Simulation summary

DFT-r2SCAN predicts that rutile SnO2 has a B0 of 207 GPa. As measured, it has a bulk modulus of 212.3 GPa (cassiterite (rutile structure), 298 K, adiabatic).

r2SCAN with HSE06 band edges gives Li replacing Zn (LiZn) in Sn2ZnBeAs4 (space group I-4, no. 82) (in the growth that favours it most) a formation energy with the Fermi level at midgap of 0.24 eV.

DFT-r2SCAN gives Ag3SeF2 (space group Immm, no. 71) an average Bader volume of Ag of 18.0 Å³, an average Bader volume of Se of 21.9 Å³ and an average Bader volume of F of 12.3 Å³.

r2SCAN with HSE06 band edges predicts that a Ti vacancy defect (VTi) in Ti2Sr5N6 (space group C2/c, no. 15) (remark: further charges may be stable) has a (2+/1−) charge transition level above the VBM of 1.55 eV, a (2+/1−) charge transition level below the CBM of 1.04 eV, a (1−/2−) charge transition level above the VBM of 2.25 eV, a (1−/2−) charge transition level below the CBM of 0.34 eV, a (2−/4−) charge transition level above the VBM of 2.40 eV and a (2−/4−) charge transition level below the CBM of 0.19 eV.

DFT-r2SCAN gives Bi3Ga2In (space group I-4m2, no. 119) an electronic DOS in a window of about ±0.2 eV centered on the Fermi energy of 0.074 states/eV per atom.

DFT-r2SCAN gives Pt4SrBa8 (space group C2/m, no. 12) a volume per atom of 46 A^3/atom.

HSE06 + spin-orbit coupling predicts that the AlGaSb (Al fraction 0.8125)/In0.125Al0.5625Ga0.3125As0.125Sb0.875 interface grown on InAs0.9375Sb0.0625(001) has a CBO (In0.125Al0.5625Ga0.3125As0.125Sb0.875 relative to Al0.8125Ga0.1875Sb) of -0.0670 eV, a VBO (Al0.8125Ga0.1875Sb relative to In0.125Al0.5625Ga0.3125As0.125Sb0.875) of -0.0753 eV, a calculated band gap Eg of Al0.8125Ga0.1875Sb of 1.38 eV and a calculated band gap Eg of In0.125Al0.5625Ga0.3125As0.125Sb0.875 of 1.24 eV.

DFT-r2SCAN predicts that Cd2BaF7 (space group I4/mmm, no. 139) has an electronic DOS at the Fermi energy of 0.85 per eV per atom.

DFT-r2SCAN predicts that Zn2Pd8Nb (space group C2/m, no. 12) has a reflectivity at 450 nm of 64 %, a reflectivity at 550 nm of 65 %, a reflectivity at 633 nm of 63 % and a reflectivity at 650 nm of 63 %.

DFT-r2SCAN predicts that Ta5Nb4V (space group P4/mmm) has a density of states at the Fermi level with spin-orbit coupling of 1.24 per eV per atom and a cohesive energy per atom with spin-orbit coupling (SOC) of 6.76 eV per atom.

r2SCAN+rVV10 shifted to the HSE06 gap predicts that zero-dimensional perovskite SnCs4Br6 has a RI at 589 nm (polarization ⊥ c) of 1.88 and a nc(589 nm) of 1.89.

DFT-r2SCAN predicts that Au2LaCsSb2 (space group P6_3/mmc, no. 194) has a volume per atom of 32 A^3/atom.

HSE06 + spin-orbit coupling predicts that Ga2Cu2Te3S (space group C2, no. 5) has a S (undoped, 900 K) of -347 μV/K.

DFT-r2SCAN predicts that V2Eu2BaO8 (space group R-3m, no. 166) has a magnetic moment on the europium atom of 6.65 Bohr magnetons and a magnetic moment on the vanadium atom of 0.11 Bohr magnetons.

r2SCAN+U shifted to the HSE06 gap predicts that KUO5P (space group C2/c, no. 15) has a direct absorption onset at α = 1 μm⁻¹ of 4.34 eV, a calculated absorption onset relative to the band gap of 0.80 eV, a direct absorption onset at α = 10 μm⁻¹ of 6.19 eV, an α at 589 nm (direct transitions only) of 0.00 per μm and a theoretical maximum power conversion efficiency of a 0.5 μm thick solar cell from direct absorption of 0.2 %.

DFT-r2SCAN predicts that Pd3Cu3Zn2 (space group Pmmm) has a maximum ρλ over the transport axes of 14.8 ×10⁻¹⁶ Ω m².

DFT-r2SCAN predicts that InLuSe2 (space group R3m, no. 160) has a softest optical mode frequency at q = 0 (negative if unstable) of 37.58 cm^-1.

r2SCAN+rVV10 shifted to the HSE06 gap gives Cs4SBrF (space group P2_1/m, no. 11) a calculated absorption onset relative to the band gap of 0.18 eV, a direct absorption onset at α = 10 μm⁻¹ of 3.76 eV, an α at 589 nm (direct transitions only) of 0.00 per μm and a theoretical maximum power conversion efficiency of a 0.5 μm thick solar cell from direct absorption of 5.4 %.

DFT-r2SCAN gives MgW6O12 (space group R-3) a B0 of 132 GPa.

r2SCAN with HSE06's shift predicts that non-crystalline PTe (atomic ratio P:Te = 11:89) (remark: a learned potential made the glass) has a refractive index at 1550 nm of 4.988.

r2SCAN+rVV10 predicts that UZnCsS3 (space group Cmcm, no. 63) has an E above hull of 24 meV/atom, an atomization energy per atom of 4.44 eV per atom, a ρ of 5.25 g/cc and a formation energy E_f calculated with spin–orbit coupling (SOC) of -1.472 eV per atom.

SCAN+rVV10 predicts that SnPb4S3Se2 (space group Imm2, no. 44) has a volume per atom of 27 A^3/atom.

HSE12s gives InZr6Hf (space group Amm2, no. 38) (-0.8% uniaxial strain along [001]) an electronic DOS in a window of about ±0.4 eV centered on the Fermi energy of 0.995 states/eV per atom.

r2SCAN with HSE06 band edges gives Cl replacing O (ClO) in Ag3NSeO3 (space group R3c, no. 161) (remark: further charges may be stable) a (0/1−) charge transition level above the VBM of 0.55 eV and a (0/1−) charge transition level below the CBM of 1.30 eV.